Simulation summary

Within DFT (r2SCAN), tetragonal Co5Zn2AlB2 (space group P4/mbm) is found to have a ħω_p (intraband, unscreened) of 3.69 eV, a lowest principal unscreened plasma frequency of 2.76 eV, a lowest-energy plasmon of 17.15 eV, a −Re(ε)/Im(ε) at a wavelength of 633 nm of 0.09, a solar absorptance at zero transmittance of 45 % and a luminous transmittance of a 10 nm thick film of 33 %.
Within r2SCAN with spin–orbit coupling, orthorhombic BaAl2Si2 (space group Cmcm) (remark: The undoped crystal's own electrons and holes change the coefficient by 10 μV/K or more up to 10²¹ per cm³ at 300 K, up to 10²¹ at 600 K and up to 10²¹ at 900 K, and the second set's often at heavier doping and lower temperature too. Those values, of which some even have their sign reversed, hang on the overlap, and on giving electrons and holes the same relaxation time. r2SCAN can close a real gap) is found to have an intrinsic S at 600 K of -5 uV/K.
Within r2SCAN with HSE06 band edges, F vacancy in AcScF6 (space group R-3) is found to have an E_ZPL (hole capture, initial charge 0) of 7.26 eV, a Franck–Condon shift for hole capture at charge 0 of 1.79 eV, a ⟨ħω⟩ (h⁺ capture, initial q = 0) of 41 meV, a classical energy barrier for hole capture by multiphonon emission at charge 0 of 4.20 eV, a vertical emission energy for radiative hole capture by the 0 state of 5.48 eV and a 300 K emission peak width (FWHM) for capture of a VBM hole by the 0 charge state of 0.78 eV.
triclinic CsK2V3F12 (space group P-1) was studied in hybrid DFT (HSE06), where its calculated smallest direct band-gap energy E_g,dir equals 3.33 eV.
Within r2SCAN+U+rVV10, the (101) triclinic Mn13Ge2I24 surface (space group P-1) is found to have an E_surf of 0.19 J m⁻².
Within DFT (r2SCAN), monoclinic HfZrTiPd4As4 (space group Pm) (remark: metallic, and in good metals electrons carry most of the heat) is found to have a bulk/shear modulus ratio of 2.44, a speed of longitudinal sound waves of 4.86 km/s, a speed of sound (transverse waves) of 2.50 km/s, a mean sound velocity v_m of 2.80 km/s, a T_D of 321 K and a minimum lattice contribution to the thermal conductivity of 0.81 W/(m·K).
Within r2SCAN+rVV10, orthorhombic YTeCl (space group Pmmn) is found to have a calculated monolayer energy gap of 1.59 eV, a calculated minimum vertical band gap of the free-standing layer of 1.97 eV and a calculated monolayer bandgap with SOC of 1.50 eV.
monoclinic TlAsP2Se6 (space group P2_1) was studied in DFT (LDA) (remark: doubtful: it includes the strain energy of another functional's geometry), where its E_form equals -0.06 eV atom⁻¹.
Zr4RhBi2 (space group I4/mcm) was studied in DFT (r2SCAN), where its perceptual lightness L* equals 74, its CIELAB a* (+ red, − green) equals 2, its b* value equals 3 and its C*_ab equals 4.
Within DFT (r2SCAN), cubic BaLaIn4 (space group F-43m) is found to have a 5p orbital population per Ba atom (occupied states) of 5.9, an occupied Ba 5p band center relative to the Fermi level of -13.92 eV, a 5d orbital population per La atom (occupied states) of 2.3, an occupied La 5d band center relative to the Fermi level of -1.69 eV, a 4f orbital population per La atom (occupied states) of 0.1 and an occupied La 4f band center relative to the Fermi level of -1.05 eV.
Within DFT (r2SCAN), tetragonal Ga2AsS4 (space group P4/nnc) is found to have a magnitude of the S quadrupole coupling constant of 11.2 MHz and a highest NQR transition frequency for S of 5.69 MHz.
Within r2SCAN+rVV10, orthorhombic Na2ScCl5 (space group Cmcm) is found to have an energy above the convex hull of 59 meV atom⁻¹, a cohesive energy (E_coh) of 3.90 eV atom⁻¹ and a crystal density of 2.04 g cm⁻³.
rhombohedral V5Ga2C3 (space group R-3m) was studied in DFT (r2SCAN), where its V/N equals 11.2 Å3/atom.
tetragonal Li2ZnGeTe4 (space group I-42m) was studied in r2SCAN+SOC, where its conduction-band effective mass equals 0.25 m_0.
Within DFT (r2SCAN), MgPdCuSn (space group F-43m) is found to have a second-order elastic constant C11 of 125 GPa, a second-order elastic constant C12 of 102 GPa and a second-order elastic constant C44 of 65.3 GPa.
Within r2SCAN with spin–orbit coupling, Sr4Bi2O (space group I4/mmm) (remark: The undoped crystal's own electrons and holes change the coefficient by 10 μV/K or more up to 10¹⁸ per cm³ at 900 K, and the second set's often at heavier doping and lower temperature too. Those values hang on the gap, and on giving electrons and holes the same relaxation time. r2SCAN usually makes a gap too narrow. HSE06 gives these bands a gap of 0.86 eV) is found to have an intrinsic thermopower at 600 K with a scattering rate proportional to the density of states of -318 uV/K and an intrinsic thermopower at 900 K with a scattering rate proportional to the density of states of -226 uV/K.
Na5Nd4Si4O16F (space group I-4) was studied in DFT (r2SCAN), where its electron density-of-states effective mass equals 0.52 m_0, its CB effective density of states at 300 K equals 9.5e+18 cm^-3, its E_CB2 − E_CB1 equals 1.03 eV, its hole effective mass equals 12 m_0, its valence band DOS mass equals 13 m_0 and its VB effective density of states at 300 K equals 1.2e+21 cm^-3.
Within r2SCAN+rVV10, C10H10Br2Cu2N2 (space group P-1) is found to have an electron density-of-states effective mass of 8.9 m_0, a CB effective density of states at 300 K of 6.7e+20 cm^-3, an E_CB2 − E_CB1 of 0.00 eV, a hole effective mass of 7.9 m_0, a valence band DOS mass of 11 m_0 and a VB effective density of states at 300 K of 8.9e+20 cm^-3.
Within r2SCAN with the gap of HSE06, with independent particles, triclinic Ba4La4AlTi7O21N3 (space group P1) (gap: HSE06) is found to have a thickness for OD 3 at 193 nm of 93 nm, a thin-film refractive index (n) at λ = 193 nm of 2.20 and a 193 nm k value of the film of 1.13.
tetragonal SrHfN2 (space group P4/nmm) was studied in r2SCAN with spin–orbit coupling, where its spin-orbit-induced spin splitting in the valence band equals 0.00 meV, its valence-band spin-splitting coefficient α equals 0.00 eV Å, its spin splitting Δ_CB equals 0.00 meV and its k-linear conduction-band spin-splitting coefficient equals 0.00 eV Å.
Within DFT (r2SCAN), A15 Mo3Ge (space group Pm-3n) (calculated at 300 K) is found to have a median mean free path Λ of thermal energy carriers of 36 nm, a thermal-conductivity-weighted median phonon group velocity of 2.9 km/s and a median phonon lifetime (heat-carrying modes) of 15 ps.
Within r2SCAN+U, the (001) surface of alpha-MnMoO4 (space group C2/m) (ending in 2 O over Mn, from the bulk band edges) is found to have a surface electron affinity χ of 3.75 eV.
The vanadium vacancy (Vac_V) in trigonal BaAg2MgV2O8 (space group P-3) was studied in r2SCAN with HSE06 band edges, where its transition level ε(3-/4-) measured from the VBM equals 2.95 eV, its transition level ε(3-/4-) measured down from the CBM equals 1.48 eV, its transition level ε(4-/5-) measured from the VBM equals 4.00 eV and its transition level ε(4-/5-) measured down from the CBM equals 0.43 eV.
TiSnGeO6 (space group P-31c) was studied in DFT (r2SCAN), where its V/N equals 10.5 Å3/atom.
rhombohedral B6Sb (space group R-3m) was studied in DFT (r2SCAN), where its mean B Bader volume equals 8.4 Å³ and its mean Sb Bader volume equals 22.0 Å³.
Within hybrid DFT (HSE06), tetragonal KPb7Mo8O32 (space group P-4) is found to have an E_form of -1.76 eV atom⁻¹.
Within DFT (r2SCAN), Zr4CoCuP2 (space group Pm) is found to have a second-order elastic constant C11 of 292 GPa, a second-order elastic constant C12 of 94.8 GPa, a second-order elastic constant C13 of 83.5 GPa, a second-order elastic constant C22 of 260 GPa, a second-order elastic constant C23 of 113 GPa and a second-order elastic constant C33 of 234 GPa.
Within DFT (r2SCAN), the (110) surface of Fe8Si (space group C2/m) is found to have an E_surf of 2.52 J m⁻².
Within r2SCAN with spin–orbit coupling, p-type transport in monoclinic In2Te2S (space group C2/m) is found to have a Seebeck coefficient (1e+18 cm⁻³ doping, 900 K) of 647 uV/K, a Seebeck coefficient (1e+19 cm⁻³ doping, 900 K) of 450 uV/K, a Seebeck coefficient (1e+20 cm⁻³ doping, 900 K) of 258 uV/K and a Seebeck coefficient (1e+21 cm⁻³ doping, 900 K) of 101 uV/K.
the (0001) rhombohedral Co3Ga2Al2 surface (space group R-3m) (6.4 Å thick film) was studied in DFT (r2SCAN), where its average nearest-neighbor distance ⟨d_NN⟩ equals 2.412 Å, its slab thickness d between the centres of the outermost atoms equals 4.853 Å and its min. internuclear distance equals 2.402 Å.
Within HLE16, Li2PbSSe2 (space group Cmc21) (remark: doubtful) is found to have an average high-frequency dielectric constant of 5.321 and a long-wavelength index of refraction (isotropic average) of 2.307.
Within DFT (r2SCAN), a disordered solid solution of PdSn0.75Si0.25 (space group Pnma) is found to have a ΔH_mix of 35.6 meV atom⁻¹, an Ω (regular solution model) of 0.380 eV per shared site, a crystal density of 9.15 g cm⁻³ and a departure of the cell volume from Vegard's law (positive if larger) of 0.8 %.